Computed values

## β-PbO2 (P42/mnm)
r2SCAN meta-GGA results
conventional cell volume (6 atoms): 84.60 Å³
volume per atom: 14.10 Å³